Simulation summary

film of P2₁2₁2₁ Rb₂S₅ (001) on Pm3̄m BaSnO₃ (100) | r²SCAN+rVV10 | work of separation: 0.653 J/m² | shortest distance across: 2.72 Å | interface dipole: -0.604 eV
film of Cmce KO (110) on Pn3̄m Ag₂O (110) | r²SCAN+rVV10 | work of separation: 1.00 J/m² | shortest distance across: 2.16 Å | interface dipole: -1.32 eV
film of Fm3̄m Ag (111) on Ama2 Sr₂GeSe₄ (010) | r²SCAN+rVV10 (remark: this method failed a lab check: work of separation) | work of separation: 0.633 J/m²
Sb (0001) deposited on TaN-terminated Ta₂N (1̄21̄1) (ε-Fe2N structure) | r²SCAN+rVV10 | work of separation: 1.50 J/m² | contact angle: 0 degrees | spacing: 2.29 Å
film of P6₃/m Si₃N₄ (112̄0) on I4̄2d CdGeAs₂ (101) | r²SCAN+rVV10 | work of separation: 2.16 J/m² | shortest distance across: 1.87 Å | interface dipole: 0.93 eV
film of P6₃/mmc GaS (0001) on Fdd2 PdF₄ (100) | r²SCAN+rVV10 | work of separation: 0.50 J/m² | shortest distance across: 2.62 Å
film of P6/mmm YGa₂ (101̄1) on P2₁/m ZrTe₃ (001) | r²SCAN+rVV10 | work of separation: 1.00 J/m² | shortest distance across: 2.72 Å | contact potential: -0.72 eV
R-3m NaHoS2(10-14) on Fd-3m Ge(110), fit 2 | r²SCAN+rVV10 | work of separation: 0.524 J/m² | shortest distance across: 2.48 Å | interface dipole: -0.955 eV
film of Cmcm ZrGe₂ (010) on Fm3̄m Pd (100) | r²SCAN+rVV10 | work of separation: 4.66 J/m² | shortest distance across: 2.50 Å | contact potential: -0.934 eV
film of Fm3̄m Au (100) on P4/mmm TiAl (110), lattice match 2 | r²SCAN+rVV10 | work of separation: 3.77 J/m² | shortest distance across: 2.70 Å | contact potential: 0.962 eV
film of Pnma PdSi (011) on P2₁/c SrNb₂O₆ (101) | r²SCAN+rVV10 (remark: this method failed a lab check: work of separation) | work of separation: 1.47 J/m²
P63/mmc Ru(10-11) on P2/c YTaO4(001) | r²SCAN+rVV10 (remark: this method failed a lab check: work of separation) | work of separation: 1.61 J/m²